Formula; Space group; Theory; Sommerfeld coefficient [mJ/(mol K²)]
NaPt3B; P6/mmm; PBEsol with the coupling to phonons; 4.17
strontium tantalum nitride (SrTaN2); R-3m, no. 166; PBEsol with the coupling to phonons; 5.48
Mo2PH; P6_3/mmc, no. 194; PBEsol with the coupling to phonons; 3.63
intermetallic IrZn2; P4/mmm, no. 123; PBEsol with the coupling to phonons; 2.85
intermetallic Pd2CdGa; P4/mmm, no. 123; PBEsol with the coupling to phonons; 4.89
Na2CuAu3; R-3m; PBEsol with the coupling to phonons; 4.26
intermetallic AuTl2; I4/mcm, no. 140; PBEsol with the coupling to phonons; 4.43
intermetallic LiHg5; P-62m, no. 189; PBEsol with the coupling to phonons; 7.07
Y4SiAs2Br; I4/mmm; PBEsol with the coupling to phonons; 5.37
Sc2TaMoC4; P63/mmc; PBEsol with the coupling to phonons; 13.54
calcium carbide (CaC); C2/m, no. 12; PBEsol with the coupling to phonons; 3.40
TaHgPbBi; P4/nmm; PBEsol with the coupling to phonons; 9.90